{"formula": "Co3 Ir1", "sg": "Pmm2, No. 25", "xc": "LAK", "net moment [μB/formula unit]": 6.50}